Simulation summary

Ge5Te6 (C2/c) by HSEsol => unit-cell volume 1302 Å³, number of formula units Z 4
SnGe (P63/mmc) by GGA-PBE => unit cell volume (4 atoms) 100.0 Å³
La2Co2Ga (Immm) by r²SCAN => unit cell volume (Z = 2) 209.1 Å³
LuNiSi (I41md) by HISS => cell volume V (12 atoms) 205.2 Å³
lithium metaarsenite (P4/nmm) by DFT-LDA => volume of the unit cell (8 atoms) 85.48 Å³
MnFe2CoNi6 (P21/m) by r²SCAN => unit cell volume (Z = 2) 222.3 Å³
NaHf2N3 (P-3m1) by HSE => cell volume V (Z = 1) 74.89 Å³, volume per atom 12.48 Å³
K2BrF8 (C2/m) by r²SCAN => cell volume V (Z = 2) 395.8 Å³
Cu3NiZn4 (I4/mmm) by PET-OMat-S (machine-learned potential) => unit cell volume 203.2 Å³, number of formula units Z 2
MnRuAl (P4mm) by r²SCAN => volume of the unit cell (6 atoms) 81.84 Å³
Zn4GeSiO8 (I-4) by SevenNet-l3i5+D3(BJ) (machine-learned potential) => volume of the conventional unit cell 334.6 Å³, number of formula units Z 2, volume per atom 11.95 Å³
SiGeO4 (P-421m) by AM05 => volume of the unit cell 105.0 Å³, number of atoms in the cell 12